Calculated properties

WCo2 [I4/mmm]
functional: DFT-PBEsol
remark: doubtful
net moment per formula unit: 0.22 μB

Cr5Al8 [R3m]
functional: DFT-r2SCAN
total magnetic moment per formula unit: 1.86 μ_B